Simulation summary

OSe2SnY (space group P4/nmm)
functional: r2SCAN+rVV10
exfoliation energy: 24.0 meV/Å²
exfoliation energy: 36 meV/atom
layer states at Fermi level: 0.11 per eV per atom
layer work function: 5.11 eV
layer thickness between outermost nuclei: 11.92 Å

Ag2Cl6HgMn (space group R3)
functional: r2SCAN+U+rVV10
exfoliation energy: 21.7 meV/Å²
exfoliation energy: 88 meV/atom
layer step in vacuum level: 0.19 eV
layer thickness between outermost nuclei: 3.22 Å